Calculated properties

Q: What does r2SCAN+U give for Li7W5O16 (space group P1, No. 1)?
A: The unit cell volume is 292.9 Å³, the number of atoms in the cell is 28 and the volume per atom is 10.46 Å³.

Q: What does HSE give for LiRh2NiC (space group P4/mmm, No. 123)?
A: The unit cell volume (Z = 1) is 58.66 Å³.

Q: What does r2SCAN+U give for Na2Ca3V2F12 (space group Cm)?
A: The unit cell volume (38 atoms) is 526.3 Å³.

Task: estimate the r²SCAN result for YS2 (space group C2/m, No. 12).
Answer: unit cell volume (Z = 4) 275.8 Å³